{"compound": "NaCuO", "space_group": "I4/mmm", "method": "r2SCAN meta-GGA", "B/G": 2.14, "longitudinal sound velocity v_L [km/s]": 4.73, "transverse speed of sound [km/s]": 2.54, "average acoustic velocity [km/s]": 2.83, "θ_D [K]": 343, "κ_L,min [W/(m·K)]": 0.90}